crystal & space group & theory & result \\
\hline
ordered Sn$_{0.3}$Ge$_{0.4}$Si$_{0.3}$ & Cm & SevenNet-0 (machine-learned potential) & unit cell volume 521.6 Å³; number of atoms in the cell 20; volume per atom 26.08 Å³ \\
Zr2CdN & Cmcm & PET-OMat-S (machine-learned potential) & unit cell volume 274.7 Å³; number of atoms in the cell 16; volume per atom 17.17 Å³ \\
ordered Cd$_{0.5}$Zn$_{0.5}$O & P3m1 & DFT (PBEsol) & unit cell volume (4 atoms) 55.21 Å³ \\
Au$_4$Lu & I4/mmm & DFT (PBEsol) & unit cell volume (10 atoms) 192.9 Å³ \\
AlSb$_8$Tl$_7$ & F$\bar{4}$3m & r2SCAN+rVV10 & unit cell volume (Z = 4) 2284 Å³ \\
LaPaRb$_2$S$_4$ & P2/m & r2SCAN+rVV10 & unit cell volume 232.0 Å³; number of formula units Z 1; volume per atom 29.00 Å³ \\
cubic perovskite F$_3$MnRb & - & HSE06 hybrid DFT & unit cell volume 77.20 Å³; number of atoms in the cell 5 \\
Ga$_2$I$_8$Sr & C2/m & r2SCAN+rVV10 & unit cell volume 995.1 Å³; number of atoms in the cell 22 \\